We ran GGA-PBEsol on α-quartz germanium dioxide (P3221) (remark: doubtful) and found that its average linear thermal expansion coefficient at room temperature is 9.068 ppm/°C and its linear expansion coefficient α∥c at room temperature is 1.776 ppm/°C. When GeO2 (amorphous, glass) is measured, the linear thermal expansion coefficient is 7.63 10⁻⁶/K (298 to 573 K). When GeO2 (rutile, P42/mnm) is measured, the linear thermal expansion coefficient is 1.7 10⁻⁶/K (along c, 298 K).